Computed values

According to DFT-HSE06, SnGeSi2O8 (Cmm2, orthorhombic) has a calculated min. direct gap of 4.388 eV.
At the rSCAN level, Ga3AlSe3S (P3m1, trigonal) (+1.5% isotropic strain within the (0001) plane) shows a calculated min. direct gap of 1.387 eV.